{"compound": "BK₂LiO₃", "space_group": "No. 5", "system": "300 K", "method": "DFT-r2SCAN", "phonon thermal conductivity along the a axis [W/(m K)]": 1.1, "κL along b [W/(m K)]": 0.93, "lattice part of the thermal conductivity along c [W/(m K)]": 0.93}
{"compound": "NOSe₂Y₃", "space_group": "No. 12", "system": "300 K", "method": "DFT-r2SCAN", "lattice contribution to the thermal conductivity [W/(m K)]": 4.7, "lattice thermal conductivity without isotope scattering [W/(m K)]": 4.8, "lattice thermal conductivity including grain-boundary scattering (100 nm grains) [W/(m K)]": 3.3, "lattice heat diffusivity [mm²/s]": 2.7, "isochoric heat capacity per unit volume [MJ/(m³ K)]": 1.75, "anharmonic phonon linewidth as a percentage of phonon frequency (weighted by heat capacity)": 1.3}
{"compound": "NiGaCr4S8", "space_group": "F-43m", "system": "at 600 K", "method": "DFT-r2SCAN", "lattice contribution to the thermal conductivity [W/(m K)]": 6.9, "lattice thermal conductivity without isotope scattering [W/(m K)]": 6.9, "lattice thermal conductivity including grain-boundary scattering (100 nm grains) [W/(m K)]": 4.3, "lattice heat diffusivity [mm²/s]": 3.0, "isochoric heat capacity per unit volume [MJ/(m³ K)]": 2.32, "anharmonic phonon linewidth as a percentage of phonon frequency (weighted by heat capacity)": 1.5}
{"compound": "AgS₄ScSn", "space_group": "No. 74", "system": "300 K", "method": "DFT-r2SCAN", "lattice contribution to the thermal conductivity [W/(m K)]": 2.2, "lattice thermal conductivity without isotope scattering [W/(m K)]": 2.2, "lattice thermal conductivity including grain-boundary scattering (100 nm grains) [W/(m K)]": 1.4, "lattice heat diffusivity [mm²/s]": 1.3, "isochoric heat capacity per unit volume [MJ/(m³ K)]": 1.70, "anharmonic phonon linewidth as a percentage of phonon frequency (weighted by heat capacity)": 2.9}
{"compound": "NdSeF", "space_group": "P4/nmm", "system": "at 600 K", "method": "DFT-r2SCAN", "lattice contribution to the thermal conductivity [W/(m K)]": 2.2, "lattice thermal conductivity without isotope scattering [W/(m K)]": 2.2, "lattice thermal conductivity including grain-boundary scattering (100 nm grains) [W/(m K)]": 1.9, "lattice heat diffusivity [mm²/s]": 1.0, "isochoric heat capacity per unit volume [MJ/(m³ K)]": 2.09, "anharmonic phonon linewidth as a percentage of phonon frequency (weighted by heat capacity)": 5.3}
{"compound": "Ba₂La₂Mn₄O₁₁", "space_group": "No. 65", "system": "600 K", "method": "r2SCAN+U", "phonon thermal conductivity along the a axis [W/(m K)]": 2.1, "κL along b [W/(m K)]": 2.0, "lattice part of the thermal conductivity along c [W/(m K)]": 2.8}
{"compound": "F₆OSr₄", "space_group": "No. 137", "system": "600 K", "method": "DFT-r2SCAN", "lattice contribution to the thermal conductivity [W/(m K)]": 2.6, "lattice thermal conductivity without isotope scattering [W/(m K)]": 2.6, "lattice thermal conductivity including grain-boundary scattering (100 nm grains) [W/(m K)]": 2.1, "lattice heat diffusivity [mm²/s]": 1.1, "isochoric heat capacity per unit volume [MJ/(m³ K)]": 2.30, "anharmonic phonon linewidth as a percentage of phonon frequency (weighted by heat capacity)": 6.0}
{"compound": "apatite-type O₂₄P₆SSr₁₀", "system": "300 K", "method": "DFT-r2SCAN", "phonon thermal conductivity along the a axis [W/(m K)]": 0.89, "κL along b [W/(m K)]": 0.89, "lattice part of the thermal conductivity along c [W/(m K)]": 1.3}
{"compound": "Ba2MgSe3", "space_group": "Pnma", "system": "at 300 K", "method": "r2SCAN+rVV10", "lattice contribution to the thermal conductivity [W/(m K)]": 1.8, "lattice thermal conductivity without isotope scattering [W/(m K)]": 1.9, "lattice thermal conductivity including grain-boundary scattering (100 nm grains) [W/(m K)]": 1.4, "lattice heat diffusivity [mm²/s]": 1.4, "isochoric heat capacity per unit volume [MJ/(m³ K)]": 1.30, "anharmonic phonon linewidth as a percentage of phonon frequency (weighted by heat capacity)": 1.2}
{"compound": "Zn4MnOS4", "space_group": "Cm", "system": "at 300 K", "method": "DFT-r2SCAN", "lattice contribution to the thermal conductivity [W/(m K)]": 11, "lattice thermal conductivity without isotope scattering [W/(m K)]": 11, "lattice thermal conductivity including grain-boundary scattering (100 nm grains) [W/(m K)]": 5.1, "lattice heat diffusivity [mm²/s]": 5.4, "isochoric heat capacity per unit volume [MJ/(m³ K)]": 2.04, "anharmonic phonon linewidth as a percentage of phonon frequency (weighted by heat capacity)": 2.4}
{"compound": "AlCrO₆Sb", "space_group": "No. 102", "system": "300 K", "method": "r2SCAN+U", "lattice contribution to the thermal conductivity [W/(m K)]": 18, "lattice thermal conductivity without isotope scattering [W/(m K)]": 18, "lattice thermal conductivity including grain-boundary scattering (100 nm grains) [W/(m K)]": 11, "lattice heat diffusivity [mm²/s]": 6.4, "isochoric heat capacity per unit volume [MJ/(m³ K)]": 2.88, "anharmonic phonon linewidth as a percentage of phonon frequency (weighted by heat capacity)": 0.94}
{"compound": "Ag₂CdGeS₄", "space_group": "No. 31", "system": "300 K", "method": "DFT-r2SCAN", "lattice contribution to the thermal conductivity [W/(m K)]": 0.74, "lattice thermal conductivity without isotope scattering [W/(m K)]": 0.75, "lattice thermal conductivity including grain-boundary scattering (100 nm grains) [W/(m K)]": 0.55, "lattice heat diffusivity [mm²/s]": 0.45, "isochoric heat capacity per unit volume [MJ/(m³ K)]": 1.66, "anharmonic phonon linewidth as a percentage of phonon frequency (weighted by heat capacity)": 4.6}
{"compound": "ordered Hf₀.₅Zr₀.₅GeO₄", "space_group": "No. 119", "system": "300 K", "method": "DFT-r2SCAN", "phonon thermal conductivity along the a axis [W/(m K)]": 11, "κL along b [W/(m K)]": 11, "lattice part of the thermal conductivity along c [W/(m K)]": 12}
{"compound": "Ba3ZnTiWO9", "space_group": "P63mc", "system": "at 600 K", "method": "DFT-r2SCAN", "lattice contribution to the thermal conductivity [W/(m K)]": 1.5, "lattice thermal conductivity without isotope scattering [W/(m K)]": 1.5, "lattice thermal conductivity including grain-boundary scattering (100 nm grains) [W/(m K)]": 1.4, "lattice heat diffusivity [mm²/s]": 0.54, "isochoric heat capacity per unit volume [MJ/(m³ K)]": 2.81, "anharmonic phonon linewidth as a percentage of phonon frequency (weighted by heat capacity)": 6.7}
{"compound": "Al₄As₂BaO₁₂", "space_group": "No. 87", "system": "600 K", "method": "DFT-r2SCAN", "lattice contribution to the thermal conductivity [W/(m K)]": 5.9, "lattice thermal conductivity without isotope scattering [W/(m K)]": 5.9, "lattice thermal conductivity including grain-boundary scattering (100 nm grains) [W/(m K)]": 4.6, "lattice heat diffusivity [mm²/s]": 1.6, "isochoric heat capacity per unit volume [MJ/(m³ K)]": 3.56, "anharmonic phonon linewidth as a percentage of phonon frequency (weighted by heat capacity)": 1.8}
{"compound": "Ba₂O₆RuSr", "space_group": "No. 87", "system": "300 K", "method": "DFT-r2SCAN", "lattice contribution to the thermal conductivity [W/(m K)]": 1.2, "lattice thermal conductivity without isotope scattering [W/(m K)]": 1.2, "lattice thermal conductivity including grain-boundary scattering (100 nm grains) [W/(m K)]": 1.1, "lattice heat diffusivity [mm²/s]": 0.54, "isochoric heat capacity per unit volume [MJ/(m³ K)]": 2.25, "anharmonic phonon linewidth as a percentage of phonon frequency (weighted by heat capacity)": 6.0}